Calculated properties

| crystal | symmetry | case | theory | result | measured |
|---|---|---|---|---|---|
| half-Heusler TiFeSb | - | double counting: fixed, bands: pbesol, kelvin: 600 | PBEsol+DMFT at 600 K with a fixed double counting | magnetic ions' share of the states at the poorer edge of the gap by DMFT, taken as 0 if there is no gap or a wide band sets it 0.00 %; electronic heat capacity coefficient by DMFT 38.7 mJ/(mol K²) | - |
| V₆Zn₂N | P4/mmm | at the lattice parameters of Ni₆Zn₂N | PBEsol+DMFT | electronic heat capacity coefficient γ 21.753 mJ/(mol K²) | - |
| La₃Cu₃Al | Cmcm | - | DFT (r2SCAN) | energy above hull 2 meV/atom; cohesive energy 4.13 eV/atom; states at Fermi level 0.83 per eV per atom; unenhanced Sommerfeld coefficient 13.72 mJ/(mol K²); density 6.52 g/cm³ | - |
| SrIn₅ | Cmmm | - | DFT (r2SCAN) | energy above hull 71 meV/atom; cohesive energy 2.57 eV/atom; states at Fermi level 0.44 per eV per atom; unenhanced Sommerfeld coefficient 6.24 mJ/(mol K²); density 6.62 g/cm³ | - |
| Sr₂La₂MgRuO₈ | P1̄ | - | DFT (r2SCAN) | energy above hull 19 meV/atom; cohesive energy 5.92 eV/atom; states at Fermi level 0.14 per eV per atom; unenhanced Sommerfeld coefficient 4.5 mJ/(mol K²); density 6.11 g/cm³ | - |
| Pb₂WO₅ | C2/m | - | a learned potential, harmonic, at constant volume, without any electrons' part, on a structure that the potential relaxed and DFT didn't | harmonic heat capacity at 298 K by a learned potential 161.6 J/(mol K) | - |
| LaRu2Sn2B | P4/mmm | - | DFT (r2SCAN) | energy above hull 54 meV/atom; cohesive energy 5.35 eV/atom; states at Fermi level 0.37 per eV per atom; unenhanced Sommerfeld coefficient 5.22 mJ/(mol K²); density 8.69 g/cm³; formation energy with spin-orbit coupling -0.479 eV/atom | - |
| SrSc2Ni9 | R-3m | - | DFT (r2SCAN) | energy above hull 37 meV/atom; cohesive energy 4.56 eV/atom; states at Fermi level 0.76 per eV per atom; unenhanced Sommerfeld coefficient 21.4 mJ/(mol K²); density 7.17 g/cm³ | - |
| Ba₂Cu₂Te₂S | C2/m | - | r2SCAN+rVV10 | isochoric heat capacity (50 K) 91.0 J/(mol K); isochoric heat capacity (100 K) 139.3 J/(mol K); isochoric heat capacity (200 K) 163.8 J/(mol K); isochoric heat capacity (298 K) 169.4 J/(mol K); isochoric heat capacity (600 K) 173.6 J/(mol K); isochoric heat capacity (1000 K) 174.3 J/(mol K) | - |
| Ca₅SnS₆ | C2/m | - | DFT (r2SCAN) | vibrational entropy (50 K) 26 J/(mol K); vibrational entropy (100 K) 108 J/(mol K); vibrational entropy (200 K) 260 J/(mol K); vibrational entropy (298 K) 367 J/(mol K); vibrational entropy (600 K) 569 J/(mol K); vibrational entropy (1000 K) 720 J/(mol K) | - |
| AgBiO₃ | Cmmm | - | DFT (r2SCAN) | energy above hull 67 meV/atom; cohesive energy 3.39 eV/atom; states at Fermi level 0.22 per eV per atom; unenhanced Sommerfeld coefficient 2.55 mJ/(mol K²); density 8.14 g/cm³; formation energy with spin-orbit coupling -0.559 eV/atom | AgBiO3 (ilmenite-type, R-3): density 8.18 g/cm³ (296 K, from unit cell, neutron powder diffraction) |
| Ba₃La₃MgTe₈ | R3̄m | - | r2SCAN+rVV10 | energy above hull 82 meV/atom; cohesive energy 4.53 eV/atom; states at Fermi level 0.27 per eV per atom; unenhanced Sommerfeld coefficient 9.8 mJ/(mol K²); density 5.26 g/cm³; formation energy with spin-orbit coupling -1.775 eV/atom | - |
| NbNi₂Si₂ | I4/mmm | - | PBEsol+DMFT | electronic heat capacity coefficient γ 5.785 mJ/(mol K²) | - |
| GaAsO4 | Cmmm | - | DFT (PBEsol) | lowest optical phonon at the zone centre (negative if imaginary) 125.3 cm⁻¹; mean linear thermal expansion coefficient at 300 K 7.340 10⁻⁶/K; mean Grüneisen parameter at 300 K 1.365; heat capacity at constant pressure at 300 K 107.04 J/(mol K); entropy at 298.15 K 93.18 J/(mol K) | GaAsO4 (P3121): heat capacity 118.26 J/(mol K) (298 K) |
| FeP₃O₁₁ | C2/c | - | r2SCAN+U | vibrational entropy (50 K) 20 J/(mol K); vibrational entropy (100 K) 58 J/(mol K); vibrational entropy (200 K) 148 J/(mol K); vibrational entropy (298 K) 231 J/(mol K); vibrational entropy (600 K) 426 J/(mol K); vibrational entropy (1000 K) 597 J/(mol K) | - |
| ReFeP | - | (010) slab, slab thickness of about 8 Å | PBEsol+DMFT | electronic heat capacity coefficient γ 18.366 mJ/(mol K²) | - |